Simulation summary

orthorhombic ScAgSn (space group Ima2) was studied in GGA-PBE, where its unit cell volume (36 atoms) equals 777.6 Å³.
trigonal In5Ga2BN8 (space group P3m1) was studied in r²SCAN, where its unit cell volume equals 214.9 Å³ and its number of atoms in the cell equals 16.
Within r²SCAN, tetragonal Pt3Si (space group I4/mcm) is found to have a volume of the unit cell of 235.7 Å³ and a number of formula units Z of 4.
monoclinic Sc6Hf2WC8 (space group Cm) was studied in r²SCAN, where its volume of the unit cell (34 atoms) equals 451.2 Å³ and its volume per atom equals 13.27 Å³.
monoclinic LiCa2NTe (space group C2/m) was studied in r²SCAN, where its cell volume equals 204.0 Å³ and its number of formula units Z equals 2.
LiLa2Ir (space group Fm-3m) was studied in GGA-PBE, where its cell volume equals 391.7 Å³ and its number of atoms in the cell equals 16.
orthorhombic Co5Ni3 (space group Cmmm) was studied in r²SCAN, where its conventional cell volume (16 atoms) equals 170.4 Å³ and its volume per atom equals 10.65 Å³.
Within r²SCAN, tetragonal Ga2AlNP2 (space group I-4m2) is found to have a unit cell volume (Z = 2) of 204.4 Å³.
Within GGA-PBEsol, thiospinel FeNi2S4 is found to have a cell volume of 789.9 Å³ and a number of formula units Z of 8.
Within GGA-PBEsol, cubic In4Bi3N (space group P-43m) is found to have a volume of the conventional unit cell of 246.8 Å³ and a number of formula units Z of 1.
orthorhombic TiNbRu3Al3 (space group Pmm2) was studied in r²SCAN, where its conventional cell volume equals 118.3 Å³, its number of formula units Z equals 1 and its volume per atom equals 14.79 Å³.
Within r²SCAN, wurtzite lanthanum nitride is found to have a volume of the conventional unit cell (Z = 2) of 87.68 Å³.
Within LDA, Zr2AlN (space group R-3m) is found to have a conventional cell volume (hexagonal axes) of 190.0 Å³ and a number of formula units Z of 3.
CsLi3Ta4O12 (space group Im-3) was studied in GGA-PBEsol, where its unit cell volume equals 461.2 Å³ and its number of atoms in the cell equals 40.
tetragonal MgAg2SnSe4 (space group I-4) was studied in r²SCAN+SOC, where its unit cell volume (16 atoms) equals 438.5 Å³ and its volume per atom equals 27.41 Å³.
Within r²SCAN, cubic Au3Si (space group Fm-3m) is found to have a conventional cell volume of 276.3 Å³ and a number of atoms in the cell of 16.
monoclinic BaW2O6 (space group C2/m) was studied in r²SCAN, where its unit-cell volume (Z = 2) equals 273.9 Å³.
Within PET-OMAD-S (machine-learned potential), hexagonal IrAgZn4Si2 (space group P-6m2) is found to have a unit cell volume (Z = 1) of 121.3 Å³.
Within r²SCAN, tetragonal ZrNbTc (space group I4mm) is found to have a conventional cell volume of 107.6 Å³, a number of atoms in the cell of 6 and a volume per atom of 17.93 Å³.
Within r²SCAN, cubic zinc sulfate (ZnSO4) (space group F-43m) is found to have a conventional cell volume (Z = 4) of 472.6 Å³.
Within r²SCAN, orthorhombic Co2AuZn3 (space group Cmmm) is found to have a unit cell volume of 160.6 Å³ and a number of atoms in the cell of 12.
Within r²SCAN, trigonal RbCaVCl6 (space group P312) is found to have a conventional cell volume (9 atoms) of 279.5 Å³.
orthorhombic Ba2SiTe4 (space group Ama2) was studied in PET-OMat-S (machine-learned potential), where its cell volume equals 1128 Å³ and its number of formula units Z equals 4.
Ca2Cu9Au (space group Pmm2) was studied in r²SCAN, where its cell volume equals 184.1 Å³ and its number of atoms in the cell equals 12.
Within PET-OMat-S (machine-learned potential), rhombohedral Ag3NbS3Se (space group R3m) is found to have a unit-cell volume (hexagonal axes) of 684.9 Å³ and a number of formula units Z of 3.
Within r²SCAN, monoclinic La7Rh5 (space group C2/m) is found to have a volume of the conventional unit cell of 1319 Å³ and a number of formula units Z of 4.
Within r²SCAN, monoclinic WRu3Ga2 (space group C2/m) is found to have a volume of the conventional unit cell of 502.9 Å³ and a number of atoms in the cell of 36.
Within r²SCAN+rVV10, C26H24Cl2FeN8O10S2 (space group P-1) is found to have a cell volume V of 735.1 Å³ and a number of atoms in the cell of 73.
Within r²SCAN, KAt (space group Fm-3m) is found to have a unit cell volume (8 atoms) of 385.4 Å³.
Within r²SCAN, triclinic MnAl2Sn (space group P-1) is found to have a unit cell volume of 1565 Å³, a number of formula units Z of 20 and a volume per atom of 19.56 Å³.
Within SevenNet-0 (machine-learned potential), orthorhombic Hf3Co2Si2Ge (space group Cmc2_1) is found to have a unit cell volume (Z = 4) of 497.2 Å³.
Within GGA-PBEsol, Ta3MoN2 (space group P3m1) is found to have a cell volume V (6 atoms) of 77.60 Å³.